Calculated properties

[WC] Al2OY4 in I4/mmm (remark: doubtful: the average over energy may be far from the value at the Fermi level itself, and can even change the other way): density of electronic states g(E) within roughly 0.2 eV on either side of the Fermi level = 0.598 states/eV per atom